DFT results

compound & symmetry & functional & result & measured \\
\hline
TlReOCl4 & C2/m & hybrid DFT (HSE06) & theoretical E$_{g}$^dir 1.05 eV & - \\
MgZnGeO4 & P4122 & hybrid DFT (HSE06) & theoretical E$_{g}$^dir 4.83 eV; bandgap calculated with spin–orbit coupling (SOC) 4.73 eV & - \\
orthorhombic Ce$_{3}$NbO$_{4}$S$_{3}$ & Pbam & hybrid DFT (HSE06) & theoretical E$_{g}$^dir 2.78 eV & - \\
trigonal Lu$_{4}$In$_{2}$O$_{9}$ & P$\bar{3}$c1 & hybrid DFT (HSE06) & theoretical E$_{g}$^dir 4.32 eV; density 8.86 g/cm^3; energy above the lowest-energy combination of other phases 57 meV/atom & - \\
monoclinic Rb$_{7}$K$_{2}$Pt$_{2}$C$_{4}$I$_{5}$ & C2/m & hybrid DFT (HSE06) & theoretical E$_{g}$^dir 1.82 eV & - \\
trigonal LaScTeO$_{6}$ & P$\bar{3}$1c & hybrid DFT (HSE06) & theoretical E$_{g}$^dir 5.45 eV & - \\
monoclinic Tl$_{2}$Te & C2/c & HSE06, corrected for spin-orbit coupling & theoretical E$_{g}$^dir 0.78 eV & - \\
monoclinic K$_{2}$Pu$_{2}$SnS$_{6}$ & C2/m & hybrid DFT (HSE06) & theoretical E$_{g}$^dir 1.44 eV & - \\
cubic KNbO$_{3}$ & - & DFT (r2SCAN) & theoretical E$_{g}$^dir 2.62 eV & - \\
low-cristobalite AlPO$_{4}$ & - & hybrid DFT (HSE06) & theoretical E$_{g}$^dir 7.46 eV; bandgap calculated with spin–orbit coupling (SOC) 7.46 eV & AlPO4 (phase not stated): optical gap 8.1 eV \\
tetragonal KAg$_{2}$SbS$_{4}$ & I$\bar{4}$2m & PBE0 & theoretical E$_{g}$^dir 3.05 eV & - \\
monoclinic Rb$_{3}$CmP$_{2}$S$_{8}$ & P2$_{1}$ & r2SCAN+rVV10 & theoretical E$_{g}$^dir 2.27 eV & - \\
SrTeSe2 & P1 & hybrid DFT (HSE06) & theoretical E$_{g}$^dir 1.16 eV; theoretical direct gap E$_{g}$,dir with spin-orbit coupling included 1.14 eV & - \\
monoclinic KCd$_{4}$V$_{3}$O$_{12}$ & Cc & DFT (r2SCAN) & theoretical E$_{g}$^dir 3.01 eV & - \\
monoclinic Mn$_{2}$PtS$_{6}$ & C2/m & hybrid DFT (HSE06) & theoretical E$_{g}$^dir 1.21 eV; bandgap calculated with spin–orbit coupling (SOC) 1.07 eV & - \\
Cu2HgSnTe2S2 & C2 & hybrid DFT (HSE06) & theoretical E$_{g}$^dir 0.56 eV & - \\
orthorhombic TiNb$_{2}$O$_{6}$ & Pmn2$_{1}$ & HSEsol & theoretical E$_{g}$^dir 1.28 eV; density 5.52 g/cm^3; energy above the lowest-energy combination of other phases 22 meV/atom & - \\
UBi$_2$Cs$_3$Te$_6$ & C2/m & hybrid DFT (HSE06) & theoretical E$_{g}$^dir 1.50 eV & - \\
orthorhombic Cs$_{2}$KAlAs$_{2}$ & Ibam & hybrid DFT (HSE06) & theoretical E$_{g}$^dir 1.58 eV; bandgap calculated with spin–orbit coupling (SOC) 1.57 eV & - \\
trigonal CaAl$_{2}$Ge$_{2}$O$_{8}$ & P$\bar{3}$ & hybrid DFT (HSE06) & theoretical E$_{g}$^dir 5.79 eV; bandgap calculated with spin–orbit coupling (SOC) 5.68 eV; density 3.41 g/cm^3; energy above the lowest-energy combination of other phases 13 meV/atom & - \\
triclinic C$_{16}$H$_{32}$N$_{6}$NiO$_{14}$ & P$\bar{1}$ & hybrid DFT (HSE06) & theoretical E$_{g}$^dir 4.33 eV & - \\
Li3BiZn2O6 & C2/m & hybrid DFT (HSE06) & theoretical E$_{g}$^dir 3.38 eV; bandgap calculated with spin–orbit coupling (SOC) 3.31 eV; density 6.29 g/cm^3; energy above the lowest-energy combination of other phases 28 meV/atom & - \\
orthorhombic Y$_{2}$AlTeSeBr$_{3}$Cl$_{2}$ & Pcc2 & hybrid DFT (HSE06) & theoretical E$_{g}$^dir 3.29 eV & - \\
cubic ZrIrBi & F$\bar{4}$3m & hybrid DFT (HSE06) & theoretical E$_{g}$^dir 0.91 eV & - \\